We ran r2SCAN and r2SCAN+rVV10 on C6H4Cu2N2S2 in Ama2 (remark: signs depend on the cell's orientation) and found that its lattice contribution to the linear electro-optic coefficient r13 is 0.60 pm/V, its lattice contribution to the linear electro-optic coefficient r51 is -0.47 pm/V, its lattice contribution to the linear electro-optic coefficient r33 is -1.24 pm/V, its lattice contribution to the linear electro-optic coefficient r23 is -0.10 pm/V and its lattice contribution to the linear electro-optic coefficient r42 is -0.14 pm/V.